InGaTe$_{2}$ in P4/mmm, tetragonal by r²SCAN+rVV10 -> conventional cell volume 110.2 Å³, number of formula units Z 1
Sn$_{2}$GeTeSe$_{3}$ in Cm, monoclinic by HSE06 -> conventional cell volume 380.4 Å³, number of formula units Z 2
InGaAsSb in Pmm2, orthorhombic by PET-OMAD-S (machine-learned potential) -> conventional cell volume 113.5 Å³, number of atoms in the cell 4
LiCd$_{2}$AlS$_{4}$ in I$\bar{4}$2m, tetragonal by PET-OMat-S+D3(BJ) (machine-learned potential) -> conventional cell volume 353.2 Å³, number of atoms in the cell 16
Fe5Si3O12 in R-3c by r²SCAN+U -> conventional cell volume (hexagonal axes) 2434 Å³, number of atoms in the cell 240, volume per atom 10.14 Å³
Zr$_{6}$Pd$_{2}$Zn in I4/mmm, tetragonal by r²SCAN -> conventional cell volume 361.6 Å³, number of formula units Z 2, volume per atom 20.09 Å³
Pd$_{2}$AlSi in P2$_{1}$, monoclinic by r²SCAN -> conventional cell volume 112.7 Å³, number of formula units Z 2, volume per atom 14.09 Å³
KZr$_{6}$C$_{4}$Te$_{4}$ in P2/m, monoclinic by r²SCAN+rVV10 -> conventional cell volume (Z = 1) 313.9 Å³
B$_{3}$AlN$_{3}$As in Cm, monoclinic by MACE-MPA-0 (machine-learned potential) -> conventional cell volume (16 atoms) 145.1 Å³, volume per atom 9.071 Å³
TaTe$_{4}$ in P4/mcc, tetragonal by MACE-MPA-0 (machine-learned potential) -> conventional cell volume 297.8 Å³, number of atoms in the cell 10
YPt in Pm$\bar{3}$m, cubic by r²SCAN+rVV10 -> conventional cell volume (2 atoms) 41.69 Å³, volume per atom 20.84 Å³
Ba$_{3}$Ti$_{2}$O$_{7}$ in Fmm2, orthorhombic by r²SCAN -> conventional cell volume (48 atoms) 691.2 Å³